{"formula": "Be2Zn3SSe4", "sg": "R3m", "xc": "hybrid DFT (HSE06)", "calculated lowest direct bandgap [eV]": 3.013}
{"formula": "α-potassium tetrahydridoborate", "sg": "F-43m", "xc": "DFT-LDA", "calculated lowest direct bandgap [eV]": 5.977}